Calculated properties

## KLa2NbO6 (C2/m), neutral vacant La site (Va_{La})
r²SCAN results
net magnetic moment of the vacancy supercell relative to the pristine supercell: 1 Bohr magnetons

## CuInSiS4 (I-4), neutral vacant Cu site (Va_{Cu})
r²SCAN results
net magnetic moment of the vacancy supercell relative to the pristine supercell: 0.00 Bohr magnetons

## MgFe2Ir4Al (P4/mmm), neutral vacant Fe site (Va_{Fe})
r²SCAN results
net magnetic moment of the vacancy supercell relative to the pristine supercell: -6.97 Bohr magnetons

## In2IrO6 (P321), neutral vacant O site (Va_{O})
r²SCAN results
net magnetic moment of the vacancy supercell relative to the pristine supercell: 0.33 Bohr magnetons